First-principles data

At the r2SCAN level, hexagonal SnIn11 in P6/mmm, hexagonal shows an energy of cohesion of 2.44 eV/atom, a DOS at the Fermi level of 0.46 per eV per atom, a γ_bare of 13.1 mJ/(mol K²), a D_calc of 7.18 g/cm^3 and a heat of formation with spin-orbit effects included of 0.036 eV/atom.
According to r2SCAN, orthorhombic Al3CrV4 in Pmmm, orthorhombic has an energy of cohesion of 4.33 eV/atom, a DOS at the Fermi level of 0.63 per eV per atom, a γ_bare of 11.84 mJ/(mol K²) and a D_calc of 4.87 g/cm^3.
According to r2SCAN, Ti3Mn8In in Cm has an energy of cohesion of 3.62 eV/atom, a DOS at the Fermi level of 0.60 per eV per atom, a γ_bare of 17.0 mJ/(mol K²) and a D_calc of 6.51 g/cm^3.
At the r2SCAN+rVV10 level, rhombohedral VNp3K4Te8 in R-3m, rhombohedral shows an energy of cohesion of 3.97 eV/atom, a DOS at the Fermi level of 0.38 per eV per atom, a γ_bare of 14.2 mJ/(mol K²), a D_calc of 5.77 g/cm^3 and a heat of formation with spin-orbit effects included of -1.221 eV/atom.